Within PBEsol, hexagonal Cd5Ag (#187) is found to have a B0 of 71 GPa. Within r²SCAN, tetragonal RbAl2Ge2 (#139) is found to have a B0 of 33 GPa. MoRuAl (I4mm) was studied in PBEsol, where its B0 equals 232 GPa. RuAl3 (P42/mnm) was studied in r²SCAN, where its B0 equals 123 GPa. chalcopyrite MgSiAs2 (#122) was studied in r²SCAN, where its B0 equals 66 GPa. Within SevenNet-l3i5 (machine-learned potential), trigonal Ga2Al2N3P (#156) is found to have a B0 of 125 GPa. Within r²SCAN, cubic Ir4Pt4BeSi3 (#215) is found to have a B0 of 250 GPa. Within r²SCAN, tetragonal Nb2Ru3Al (#123) is found to have a B0 of 241 GPa. AuTe2S (Cm) was studied in PBEsol, where its B0 equals 41 GPa. tetragonal Ti4NbAu3 (#123) was studied in r²SCAN, where its B0 equals 143 GPa. In the lab, TiC (rock-salt, Fm-3m) shows a bulk modulus of 242 GPa. Within PET-MAD-S 1.6 (machine-learned potential), TiC (P-6m2) (remark: doubtful: the cell is unstable against strain in DFT) is found to have a B0 of 208 GPa. Within r²SCAN+rVV10, monoclinic Y6SnTe3Se2 (#12) is found to have a B0 of 69 GPa. monoclinic NaBiV2O8 (#12) was studied in r²SCAN+U, where its B0 equals 37 GPa. Hg2Tl4SeTe (P2/m) was studied in r²SCAN, where its B0 equals 18 GPa. Within r²SCAN+U, trigonal FeGaTeO6 (#163) is found to have a B0 of 188 GPa. orthorhombic Zr3AuAl3 (#63) was studied in r²SCAN, where its B0 equals 121 GPa. orthorhombic Al2CmN3 (#36) was studied in r²SCAN, where its B0 equals 171 GPa. Within vdW-DF3-opt2, h-HoMnO3 is found to have a B0 of 166 GPa. cubic Lu2Ge2O7 was studied in r²SCAN+U, where its B0 equals 226 GPa. orthorhombic TiNb5Ga2C2 (#38) was studied in MACE-MPA-0 (machine-learned potential), where its B0 equals 187 GPa. Within MACE-MPA-0 (machine-learned potential), monoclinic La6Bi3PSe2 (#12) is found to have a B0 of 53 GPa. tetragonal SrCrNiAs2 (#119) was studied in r²SCAN, where its B0 equals 68 GPa. Within r²SCAN, Ag2CdGeS4 (P-42m) is found to have a B0 of 61 GPa. orthorhombic Ti2N2O (#36) was studied in PBEsol, where its B0 equals 104 GPa.